an estimate of Eu²⁺'s light (r2SCAN+U ΔSCF and a learned potential's force constants, scaled to measurement) run on RbKS (space group Pnma) finished: estimated energy of Eu²⁺'s 5d-4f emission = 2.35 eV
an estimate of Eu²⁺'s light (r2SCAN+U ΔSCF and a learned potential's force constants, scaled to measurement) run on KCaP (space group P4/nmm) finished: estimated energy of Eu²⁺'s 5d-4f emission = 1.57 eV
an estimate of Eu²⁺'s light (r2SCAN+U ΔSCF and a learned potential's force constants, scaled to measurement) run on beta-SrBr₂ finished: estimated energy of Eu²⁺'s 5d-4f emission = 3.00 eV